hybrid DFT (HSE06) gives Ga2AlVO6 (C2/c) an electronic part of the relative permittivity (ε_el) of 3.68, a RI of 1.92, a birefringence δ of 0.066, a sub-bandgap reflectance of 0.099 and an α_el of 11.6 Å³ per formula unit.